Computed values

cubic MgSc3C (#221) | r2SCAN | absolute Raman efficiency of the dominant peak 0 ×10⁻⁹ per cm per sr | total Raman scattering efficiency S 0 ×10⁻⁹ per cm per sr